First-principles data

crystal & symmetry & system & functional & remark & result \\
\hline
Pt5TlAs & P4/mmm & holes & r2SCAN+SOC & The undoped crystal's own electrons and holes change the coefficient by 10 μV/K or more up to 10²⁰ per cm³ at 300 K, up to 10²¹ at 600 K and up to 10²¹ at 900 K, and the second set's often at heavier doping and lower temperature too. Those values, of which some even have their sign reversed, hang on the overlap, and on giving electrons and holes the same relaxation time. r2SCAN can close a real gap. HSE06 gives these bands no gap & Seebeck coefficient (1e+18 cm⁻³ doping, 600 K) -4 μV K⁻¹; Seebeck coefficient (1e+19 cm⁻³ doping, 600 K) -4 μV K⁻¹; Seebeck coefficient (1e+20 cm⁻³ doping, 600 K) -3 μV K⁻¹; Seebeck coefficient (1e+21 cm⁻³ doping, 600 K) 6 μV K⁻¹ \\
CdSiSb2 & I-42d & electrons & r2SCAN+SOC & The undoped crystal's own electrons and holes change the coefficient by 10 μV/K or more up to 10¹⁸ per cm³ at 900 K, and the second set's often at heavier doping and lower temperature too. Those values hang on the gap, and on giving electrons and holes the same relaxation time. r2SCAN usually makes a gap too narrow. HSE06 gives these bands a gap of 0.84 eV & Seebeck coefficient (1e+18 cm⁻³ doping, 600 K) -397 μV K⁻¹; Seebeck coefficient (1e+19 cm⁻³ doping, 600 K) -268 μV K⁻¹; Seebeck coefficient (1e+20 cm⁻³ doping, 600 K) -167 μV K⁻¹; Seebeck coefficient (1e+21 cm⁻³ doping, 600 K) -72 μV K⁻¹ \\
tetragonal AgCd$_2$GaS$_4$ & I$\bar{4}$2m, tetragonal & negative charge carriers (e⁻) & HSE06+SOC & - & Seebeck coefficient (1e+18 cm⁻³ doping, 600 K) -368 μV K⁻¹; Seebeck coefficient (1e+19 cm⁻³ doping, 600 K) -182 μV K⁻¹; Seebeck coefficient (1e+20 cm⁻³ doping, 600 K) -57 μV K⁻¹ \\
triclinic Mg$_2$V$_2$O$_7$ & - & hole-type charge carriers & r2SCAN+SOC & The holes are so heavy that they may hop rather than move in bands, which the calculation assumes & Seebeck coefficient (1e+18 cm⁻³ doping, 600 K) 815 μV K⁻¹; Seebeck coefficient (1e+19 cm⁻³ doping, 600 K) 616 μV K⁻¹; Seebeck coefficient (1e+20 cm⁻³ doping, 600 K) 418 μV K⁻¹; Seebeck coefficient (1e+21 cm⁻³ doping, 600 K) 222 μV K⁻¹ \\
monoclinic CsAg$_3$Se$_2$ & C2/m, monoclinic & negative charge carriers (e⁻) & HSE06+SOC & - & Seebeck coefficient (1e+18 cm⁻³ doping, 600 K) -396 μV K⁻¹; Seebeck coefficient (1e+19 cm⁻³ doping, 600 K) -208 μV K⁻¹; Seebeck coefficient (1e+20 cm⁻³ doping, 600 K) -72 μV K⁻¹ \\
NaBrO2·3H2O & P-1 & electrons & r2SCAN+SOC & - & Seebeck coefficient (1e+18 cm⁻³ doping, 600 K) -714 μV K⁻¹; Seebeck coefficient (1e+19 cm⁻³ doping, 600 K) -516 μV K⁻¹; Seebeck coefficient (1e+20 cm⁻³ doping, 600 K) -318 μV K⁻¹; Seebeck coefficient (1e+21 cm⁻³ doping, 600 K) -130 μV K⁻¹ \\
δ-WO$_3$ & - & negative charge carriers (e⁻) & r2SCAN+SOC & - & Seebeck coefficient (1e+18 cm⁻³ doping, 600 K) -625 μV K⁻¹; Seebeck coefficient (1e+19 cm⁻³ doping, 600 K) -427 μV K⁻¹; Seebeck coefficient (1e+20 cm⁻³ doping, 600 K) -229 μV K⁻¹; Seebeck coefficient (1e+21 cm⁻³ doping, 600 K) -63 μV K⁻¹ \\
monoclinic ordered Hg$_{0.5}$Zn$_{0.5}$Te & Cm, monoclinic & negative charge carriers (e⁻) & HSE06+SOC & - & Seebeck coefficient (1e+18 cm⁻³ doping, 600 K) -246 μV K⁻¹; Seebeck coefficient (1e+19 cm⁻³ doping, 600 K) -96 μV K⁻¹ \\
rhombohedral ordered Mg$_{0.5}$Zn$_{0.5}$Te & R3m, rhombohedral & hole-type charge carriers & r2SCAN+SOC & - & Seebeck coefficient (1e+18 cm⁻³ doping, 600 K) 589 μV K⁻¹; Seebeck coefficient (1e+19 cm⁻³ doping, 600 K) 393 μV K⁻¹; Seebeck coefficient (1e+20 cm⁻³ doping, 600 K) 210 μV K⁻¹; Seebeck coefficient (1e+21 cm⁻³ doping, 600 K) 71 μV K⁻¹ \\
half-Heusler TaFeSb & - & negative charge carriers (e⁻) & HSE06+SOC & - & Seebeck coefficient (1e+18 cm⁻³ doping, 600 K) -567 μV K⁻¹; Seebeck coefficient (1e+19 cm⁻³ doping, 600 K) -370 μV K⁻¹; Seebeck coefficient (1e+20 cm⁻³ doping, 600 K) -185 μV K⁻¹; Seebeck coefficient (1e+21 cm⁻³ doping, 600 K) -88 μV K⁻¹ \\
alpha′-Ga$_2$S$_3$ & Cc, monoclinic & negative charge carriers (e⁻) & HSE06+SOC & - & Seebeck coefficient (1e+20 cm⁻³ doping, 600 K) -108 μV K⁻¹ \\
triclinic SrH$_4$P$_2$O$_6$ & P$\bar{1}$, triclinic & hole-type charge carriers & HSE06+SOC & The holes are so heavy that they may hop rather than move in bands, which the calculation assumes & Seebeck coefficient (1e+18 cm⁻³ doping, 600 K) 825 μV K⁻¹; Seebeck coefficient (1e+19 cm⁻³ doping, 600 K) 627 μV K⁻¹; Seebeck coefficient (1e+20 cm⁻³ doping, 600 K) 428 μV K⁻¹; Seebeck coefficient (1e+21 cm⁻³ doping, 600 K) 230 μV K⁻¹ \\
tetragonal In$_2$AlP$_3$ & I$\bar{4}$m2, tetragonal & hole-type charge carriers & r2SCAN+SOC & - & Seebeck coefficient (1e+18 cm⁻³ doping, 600 K) 604 μV K⁻¹; Seebeck coefficient (1e+19 cm⁻³ doping, 600 K) 407 μV K⁻¹; Seebeck coefficient (1e+20 cm⁻³ doping, 600 K) 224 μV K⁻¹; Seebeck coefficient (1e+21 cm⁻³ doping, 600 K) 96 μV K⁻¹ \\
Ba3LaIrO6 & R-3c & holes & r2SCAN+SOC & The holes are so heavy that they may hop rather than move in bands, which the calculation assumes & Seebeck coefficient (1e+18 cm⁻³ doping, 600 K) 780 μV K⁻¹; Seebeck coefficient (1e+19 cm⁻³ doping, 600 K) 582 μV K⁻¹; Seebeck coefficient (1e+20 cm⁻³ doping, 600 K) 383 μV K⁻¹; Seebeck coefficient (1e+21 cm⁻³ doping, 600 K) 178 μV K⁻¹ \\
ScAlTeO6 & P-31c & holes & r2SCAN+SOC & - & Seebeck coefficient (1e+18 cm⁻³ doping, 600 K) 861 μV K⁻¹; Seebeck coefficient (1e+19 cm⁻³ doping, 600 K) 663 μV K⁻¹; Seebeck coefficient (1e+20 cm⁻³ doping, 600 K) 465 μV K⁻¹; Seebeck coefficient (1e+21 cm⁻³ doping, 600 K) 269 μV K⁻¹ \\
triclinic Na$_2$SiO$_2$(OH)$_2$·4H$_2$O & P$\bar{1}$, triclinic & hole-type charge carriers & HSE06+SOC & The holes are so heavy that they may hop rather than move in bands, which the calculation assumes & Seebeck coefficient (1e+18 cm⁻³ doping, 600 K) 820 μV K⁻¹; Seebeck coefficient (1e+19 cm⁻³ doping, 600 K) 622 μV K⁻¹; Seebeck coefficient (1e+20 cm⁻³ doping, 600 K) 423 μV K⁻¹; Seebeck coefficient (1e+21 cm⁻³ doping, 600 K) 223 μV K⁻¹ \\
cubic ordered ZnSe$_{0.75}$S$_{0.25}$ & P$\bar{4}$3m, cubic & hole-type charge carriers & r2SCAN+SOC & - & Seebeck coefficient (1e+18 cm⁻³ doping, 600 K) 617 μV K⁻¹; Seebeck coefficient (1e+19 cm⁻³ doping, 600 K) 420 μV K⁻¹; Seebeck coefficient (1e+20 cm⁻³ doping, 600 K) 233 μV K⁻¹; Seebeck coefficient (1e+21 cm⁻³ doping, 600 K) 100 μV K⁻¹ \\
HgCd2Te2Se & Cmc21 & electrons & HSE06+SOC & - & Seebeck coefficient (1e+18 cm⁻³ doping, 600 K) -258 μV K⁻¹; Seebeck coefficient (1e+19 cm⁻³ doping, 600 K) -103 μV K⁻¹ \\
orthorhombic SiSe & Cmc2$_1$, orthorhombic & negative charge carriers (e⁻) & r2SCAN+SOC & The undoped crystal's own electrons and holes change the coefficient by 10 μV/K or more up to 10¹⁸ per cm³ at 600 K and up to 10¹⁹ at 900 K, and the second set's often at heavier doping and lower temperature too. Those values hang on the gap, and on giving electrons and holes the same relaxation time. r2SCAN usually makes a gap too narrow. HSE06 gives these bands a gap of 1.01 eV & Seebeck coefficient (1e+18 cm⁻³ doping, 600 K) -518 μV K⁻¹; Seebeck coefficient (1e+19 cm⁻³ doping, 600 K) -346 μV K⁻¹; Seebeck coefficient (1e+20 cm⁻³ doping, 600 K) -169 μV K⁻¹; Seebeck coefficient (1e+21 cm⁻³ doping, 600 K) -56 μV K⁻¹ \\
triclinic Pb$_2$Se$_5$ & P1, triclinic & negative charge carriers (e⁻) & r2SCAN+SOC & The undoped crystal's own electrons and holes change the coefficient by 10 μV/K or more up to 10¹⁸ per cm³ at 300 K, up to 10¹⁹ at 600 K and up to 10²⁰ at 900 K, and the second set's often at heavier doping and lower temperature too. Those values hang on the gap, and on giving electrons and holes the same relaxation time. r2SCAN usually makes a gap too narrow. HSE06 gives these bands a gap of 0.59 eV & Seebeck coefficient (1e+18 cm⁻³ doping, 600 K) -172 μV K⁻¹; Seebeck coefficient (1e+19 cm⁻³ doping, 600 K) -291 μV K⁻¹; Seebeck coefficient (1e+20 cm⁻³ doping, 600 K) -232 μV K⁻¹; Seebeck coefficient (1e+21 cm⁻³ doping, 600 K) -58 μV K⁻¹ \\
C4H10CaN2O10 & C2/c & electrons & HSE06+SOC & The electrons are so heavy that they may hop rather than move in bands, which the calculation assumes & Seebeck coefficient (1e+18 cm⁻³ doping, 600 K) -748 μV K⁻¹; Seebeck coefficient (1e+19 cm⁻³ doping, 600 K) -550 μV K⁻¹; Seebeck coefficient (1e+20 cm⁻³ doping, 600 K) -351 μV K⁻¹; Seebeck coefficient (1e+21 cm⁻³ doping, 600 K) -153 μV K⁻¹ \\
trigonal SbTe & P$\bar{3}$m1, trigonal & negative charge carriers (e⁻) & HSE06+SOC & - & Seebeck coefficient (1e+18 cm⁻³ doping, 600 K) 59 μV K⁻¹; Seebeck coefficient (1e+19 cm⁻³ doping, 600 K) 45 μV K⁻¹; Seebeck coefficient (1e+21 cm⁻³ doping, 600 K) -67 μV K⁻¹ \\
monoclinic perovskite BiScO$_3$ & - & negative charge carriers (e⁻) & HSE06+SOC & - & Seebeck coefficient (1e+18 cm⁻³ doping, 600 K) -523 μV K⁻¹; Seebeck coefficient (1e+19 cm⁻³ doping, 600 K) -327 μV K⁻¹; Seebeck coefficient (1e+20 cm⁻³ doping, 600 K) -149 μV K⁻¹; Seebeck coefficient (1e+21 cm⁻³ doping, 600 K) -55 μV K⁻¹ \\
trigonal ZrP$_2$O$_6$F$_2$ & P$\bar{3}$m1, trigonal & hole-type charge carriers & HSE06+SOC & - & Seebeck coefficient (1e+18 cm⁻³ doping, 600 K) 713 μV K⁻¹; Seebeck coefficient (1e+19 cm⁻³ doping, 600 K) 514 μV K⁻¹; Seebeck coefficient (1e+20 cm⁻³ doping, 600 K) 317 μV K⁻¹; Seebeck coefficient (1e+21 cm⁻³ doping, 600 K) 124 μV K⁻¹ \\